Simulation summary

Pt₂TeCl₄ [Pm, #6]; rev-vdW-DF2; volume of the unit cell 176.8 Å³; number of formula units Z 1
Ba2H2Br3Cl [Pm]; r2SCAN; cell volume V (Z = 1) 225.3 Å³; volume per atom 28.17 Å³
Hf3TaC2N2 [R-3m]; PET-OMat-S (machine-learned potential); unit-cell volume (hexagonal axes, Z = 3) 282.3 Å³
K2TeI2Br2 [P42/mnm]; PET-OMAD-S (machine-learned potential); volume of the conventional unit cell (Z = 2) 534.9 Å³; volume per atom 38.21 Å³
CuAg₂C₃N₃Se₃ [Cm, #8]; SevenNet-0 (machine-learned potential); unit cell volume 577.1 Å³; number of formula units Z 2; volume per atom 24.05 Å³
Ni2P2O7 [P-31m]; r2SCAN+U; cell volume (Z = 1) 128.9 Å³; volume per atom 11.72 Å³
CuSnP2 [I-42d]; PET-OMat-S (machine-learned potential); unit cell volume (16 atoms) 345.8 Å³
anatase TiO₂; PBE; cell volume (Z = 4) 140.1 Å³
AgLiCdSiSe₄ [I-4, #82]; optB86b-vdW; cell volume V 396.1 Å³; number of atoms in the cell 16
cubic SrHfO3 [Pm-3m]; r2SCAN; unit cell volume (5 atoms) 69.21 Å³
Ca₃Bi₂Se₆ [R-3m, #166]; rVV10; conventional cell volume (hexagonal axes, 33 atoms) 929.7 Å³
CsTa₃Ni₄Sb₂ [P4/nmm, #129]; r2SCAN+rVV10; cell volume V 450.6 Å³; number of formula units Z 2
LiIr [P-6m2]; r2SCAN+rVV10; unit-cell volume 26.26 Å³; number of atoms in the cell 2; volume per atom 13.13 Å³
Sc6CuAuAl4 [I4/mmm]; HSEsol; unit-cell volume (24 atoms) 445.5 Å³; volume per atom 18.56 Å³
Sn₂GeSiS₈ [Pmmm, #47]; PBE; cell volume 265.1 Å³; number of atoms in the cell 12; volume per atom 22.09 Å³
ZrTiNbN₃ [P312, #149]; PBEsol; unit-cell volume (Z = 2) 129.9 Å³
Zn2SnSiO6 [R3]; r2SCAN+D3(BJ)-ATM; unit cell volume (hexagonal axes) 292.2 Å³; number of atoms in the cell 30; volume per atom 9.739 Å³
GaB₂N₃ [P3m1, #156]; PBEsol; unit cell volume (Z = 2) 91.24 Å³
NbAuMg [P63/mmc]; MS1; unit cell volume 103.8 Å³; number of atoms in the cell 6
ScHO2 [R-3m]; rev-vdW-DF2; cell volume (hexagonal axes) 121.1 Å³; number of formula units Z 3
V₃ZrS₅Te₃ [P3m1, #156]; rVV10; cell volume 267.2 Å³; number of formula units Z 1; volume per atom 22.27 Å³
Heusler MnRu₂Sb; HSE06; unit-cell volume 238.3 Å³; number of formula units Z 4; volume per atom 14.89 Å³
GeTiO₃ [P4mm, #99]; LAK; volume of the conventional unit cell (Z = 1) 66.00 Å³
K₂SnZn₂Te₄ [C2/m, #12]; r2SCAN+SOC; unit-cell volume 595.2 Å³; number of formula units Z 2
CrB-type ScSi [Cmcm]; PBEsol; unit cell volume 141.1 Å³; number of formula units Z 4
CsCuC₂ [P4/mmm, #123]; LDA; volume of the unit cell 105.4 Å³; number of formula units Z 1; volume per atom 26.34 Å³
Mg₂Ti₄C₃O₃ [Pmma, #51]; r2SCAN; unit cell volume (24 atoms) 237.4 Å³
Ce₂N₂Cl₅ [Cmmm, #65]; PBEsol; volume of the unit cell (Z = 2) 466.9 Å³; volume per atom 25.94 Å³
Ti₂FeCo₉ [P4/mmm, #123]; PET-OMat-S (machine-learned potential); unit cell volume 136.3 Å³; number of formula units Z 1
TiVMo₂N₂ [Imm2, #44]; PET-OMAD-S (machine-learned potential); cell volume 135.4 Å³; number of atoms in the cell 12
Pd₂AuGaO₅ [P-1, #2]; r2SCAN; cell volume V (Z = 2) 233.3 Å³; volume per atom 12.96 Å³
LuOBr [Pmmn, #59]; r2SCAN+rVV10; unit cell volume (Z = 2) 134.4 Å³